DFT results

Compound  Theory  Result
film of dicobalt silicide (001) (Pnma) on hafnium disulfide (0001) (P-3m1)  r²SCAN+rVV10  shortest distance across 2.19 Å; interface dipole -0.44 eV
P41212 SiO2(101) on C2/c SnNb2O6(001)  r²SCAN+rVV10  shortest distance across 1.63 Å
Fm-3m Ir(111) on R-3m GeSb2Te4(0001)  r²SCAN+rVV10  shortest distance across 2.57 Å; interface dipole 1.10 eV
Cmc21 Si2N2O(100) on C2/c Nb2O5(100)  r²SCAN+rVV10  shortest distance across 1.63 Å
film of indium(101) (I4/mmm) on SrMg2As2(0001) (P-3m1)  r²SCAN+rVV10  shortest distance across 2.95 Å; interface dipole 0.729 eV
Pm-3n Nb3Sn(111) on Fm-3m CeO2(111)  r²SCAN+rVV10  shortest distance across 1.97 Å; interface dipole -0.69 eV
film of neodymium aluminate (01-12) (R-3c) on 4H silicon carbide (11-20)  r²SCAN+rVV10  shortest distance across 1.68 Å
film of praseodymium(0001) (P6_3/mmc) on Ca4Bi2O(001) (I4/mmm)  r²SCAN+rVV10  shortest distance across 3.53 Å; interface dipole 0.81 eV
film of gold(110) (Fm-3m) on zinc diselenide (110) (Pa-3), lattice match 4  r²SCAN+rVV10  shortest distance across 2.41 Å; interface dipole 0.178 eV
film of SrPd5(10-10) (P6/mmm) on magnesium oxide (100) (Fm-3m)  r²SCAN+rVV10  shortest distance across 2.29 Å; interface dipole 1.34 eV
film of niobium phosphide (001) (I4_1md) on calcium manganite (010) (Pnma)  r²SCAN+rVV10  shortest distance across 2.07 Å; interface dipole -1.77 eV
film of dicobalt silicide (001) (Pnma) on AlInP2(100) (P-4m2) [zincblende (110)]  r²SCAN+rVV10  shortest distance across 2.15 Å; interface dipole -0.28 eV
film of tantalum(110) (Im-3m) on calcium pyrovanadate (001) (P-1)  r²SCAN+rVV10  shortest distance across 2.00 Å; interface dipole -0.478 eV
film of vanadium diboride (10-11) (P6/mmm) on Cu2HgSiS4(010) (Pmn2_1)  r²SCAN+rVV10  shortest distance across 2.07 Å; interface dipole 0.420 eV
P63/mmc Ta4AlC3(0001) on F-43m GaP(110)  r²SCAN+rVV10  shortest distance across 2.51 Å; interface dipole 0.576 eV
film of PtAl(100) (P2_13) on aluminum phosphide (100) (F-43m)  r²SCAN+rVV10  shortest distance across 2.32 Å
film of tantalum nitride (100) (Fm-3m) on hafnium oxide (101) (P4_2/nmc), lattice match 2  r²SCAN+rVV10  shortest distance across 2.04 Å; interface dipole -0.338 eV
film of Ta3S2(010) (Aem2) on disilicon dinitride oxide (100) (Cmc2_1)  r²SCAN+rVV10  shortest distance across 2.01 Å
film of calcium sulfide (100) (Fm-3m) on silicon(100) (Fd-3m), lattice match 3  r²SCAN+rVV10  shortest distance across 2.33 Å; interface dipole -1.93 eV
film of zirconium disilicide (001) (Cmcm) on BaAgP(10-12) (P6_3/mmc)  r²SCAN+rVV10  shortest distance across 2.26 Å; interface dipole 1.55 eV
film of niobium nitride (100) (Fm-3m) on boron phosphate (100) (I-4)  r²SCAN+rVV10  shortest distance across 2.08 Å; interface dipole -2.04 eV
film of cobalt chromite (100) (Fd-3m) on magnesium aluminate (100) (Fd-3m)  r²SCAN+rVV10  shortest distance across 1.89 Å
Fm-3m ScSe(100) on P-3m1 Nd2O3(0001)  r²SCAN+rVV10  shortest distance across 1.99 Å; interface dipole 0.37 eV
film of NbGa3(001) (I4/mmm) on zinc gallium selenide (100) (I-4)  r²SCAN+rVV10  shortest distance across 2.64 Å; interface dipole -1.42 eV